{"formula": "NbCoSi", "sg": "Pnma", "xc": "GGA-PBEsol", "phonon-limited resistivity along the most conductive direction at 300 K [μΩ cm]": 39.71, "resistivity anisotropy ρ_max/ρ_min": 1.97, "electron-phonon resistivity at 77 K in the Ziman approximation [μΩ cm]": 5.03, "temperature coefficient of the phonon-limited resistivity at 300 K [% per K]": 0.399, "Drude scattering time τ at 300 K [fs]": 38.7, "plasma frequency (PBEsol) [eV]": 1.55}